Calculated properties

With r²SCAN+rVV10, we obtain for RhSeF [P3m1] (at 300 K) a grain-interior phonon thermal conductivity parallel to a at 100 nm grain size of 17 W m-1 K-1, a lattice contribution to the thermal conductivity along b within one grain of size 100 nm of 17 W m-1 K-1 and a κ_L along c in a single 100 nm grain of 1.5 W m-1 K-1. With r2SCAN, we obtain for double perovskite Ba2YSbO6 [Fm-3m] an energy separation ΔE to the next valence band of 0.00 eV.